Calculated properties

NaHg2GaS4 (I-42m) | GGA-PBEsol | orientationally averaged effective hole mass (harmonic average): 0.325 m_0 | polycrystalline shear modulus in the Voigt-Reuss-Hill approximation: 14.32 GPa | Hill Young's modulus EH: 39.17 GPa | stiffness matrix element C11: 70.46 GPa | stiffness matrix element C12: 46.91 GPa
ordered PbCdSe0.5Te1.5 (Pm) | GGA-PBEsol | orientationally averaged effective hole mass (harmonic average): 0.659 m_0 | polycrystalline shear modulus in the Voigt-Reuss-Hill approximation: 12.34 GPa | Hill Young's modulus EH: 33.13 GPa | VRH Poisson's ratio: 0.342 | longitudinal wave speed cL in a polycrystal: 2.744 km s⁻¹ | polycrystalline shear wave velocity: 1.344 km s⁻¹
Zn6Hg2S6TeSe (Imm2), -1.6% biaxial strain in the (001) plane | GGA-PBEsol | orientationally averaged effective hole mass (harmonic average): 0.218 m_0 | strain-induced change in total energy: 2.769 meV atom⁻¹ | mean in-plane stress σ∥ (positive = tensile): -1.208 GPa
YTaN2O (P4mm) | LAK (remark: doubtful) | orientationally averaged effective hole mass (harmonic average): 1.229 m_0
ordered Mg0.25Cd0.5Zn0.25Te (R3m) | DFT-LDA | orientationally averaged effective hole mass (harmonic average): 0.204 m_0
ordered Ga1.5Al1.5BAs4 (R3m) | r²SCAN | orientationally averaged effective hole mass (harmonic average): 0.224 m_0
Sn3SiAs4S4 (P1) | r2SCAN+D3(BJ) | orientationally averaged effective hole mass (harmonic average): 1.029 m_0
AcGaF6 (R-3m) | TASK (remark: doubtful) | orientationally averaged effective hole mass (harmonic average): 2.720 m_0
MgCd2SeTe2 (Cm) | r²SCAN | orientationally averaged effective hole mass (harmonic average): 0.321 m_0
C12H10Cl2HgN2O4 (P-1) | rVV10 (remark: doubtful) | orientationally averaged effective hole mass (harmonic average): 2.322 m_0
LiCdPS4 (I-4) | TPSS | orientationally averaged effective hole mass (harmonic average): 1.089 m_0
ZnIn2SnO6 (R3) | TASK | orientationally averaged effective hole mass (harmonic average): 2.080 m_0 | median optical excitation energy: 10.46 eV
MgZnCd5Te7 (Cm) | vdW-DF2 | orientationally averaged effective hole mass (harmonic average): 0.133 m_0
CsNa2ScCl6 (R3) | r²SCAN (remark: doubtful) | orientationally averaged effective hole mass (harmonic average): 4.327 m_0
YAB (YAl3B4O12) (R32) | HLE17 (remark: doubtful) | orientationally averaged effective hole mass (harmonic average): 8.535 m_0
MgAlGaHfO6 (R3) | BLYP (remark: doubtful) | orientationally averaged effective hole mass (harmonic average): 2.843 m_0
MgSnO3 (Cmcm) | r²SCAN (remark: doubtful) | orientationally averaged effective hole mass (harmonic average): 2.138 m_0
SrAsH (R3m), (0001) biaxial strain, ε = -0.75% | PBEsol+D3 | orientationally averaged effective hole mass (harmonic average): 0.231 m_0 | strain-induced change in total energy: 0.634 meV atom⁻¹ | mean in-plane stress σ∥ (positive = tensile): -0.562 GPa
RbScGeCl6 (P312) | GGA-PBEsol (remark: doubtful: two programs disagree under PBEsol) | orientationally averaged effective hole mass (harmonic average): 9.037 m_0
K2S5 (C2/m) | r²SCAN (remark: doubtful) | orientationally averaged effective hole mass (harmonic average): 0.594 m_0
Hg3AsI3 (Pm) | WC (remark: doubtful: the gap is so narrow that the bands may be inverted) | orientationally averaged effective hole mass (harmonic average): 0.069 m_0
GePbSi3C4Sn (P1) | HSE | orientationally averaged effective hole mass (harmonic average): 0.339 m_0
WO3 (Pm-3m), at 5 GPa | r²SCAN (remark: doubtful) | orientationally averaged effective hole mass (harmonic average): 1.628 m_0
Ba2MgV2O8 (R-3m) | GGA-PBEsol (remark: doubtful) | orientationally averaged effective hole mass (harmonic average): 1.742 m_0